Computed values

[HSE06 hybrid DFT] defect chalcopyrite In2ZnSe4: E_f = -0.7 eV per atom
[r²SCAN+U] MnLi3OF3 (space group P4/mmm, tetragonal): E_f = -2.8 eV per atom
[r2SCAN meta-GGA] Y2Mn2Co15 (space group R-3m): E_f = -0.1 eV per atom
[HSE06 hybrid DFT] SrH2 (space group P4/nmm, tetragonal): E_f = -0.6 eV per atom; vs experimental value: SrH2 (α, PbCl2 type, Pnma): formation enthalpy -177 kJ/mol (298 K)
[r²SCAN+rVV10] TaWSe4 (space group Pmma): E_f = -0.8 eV per atom
[r²SCAN+rVV10] infinite-layer CuSrO2: E_f = -2.0 eV per atom
[DFT (PBEsol)] AlBaGe (space group P-6m2, hexagonal): E_f = -0.5 eV per atom
[r²SCAN+U] CoAlO3 (space group R32), no spin: E_f = -2.3 eV per atom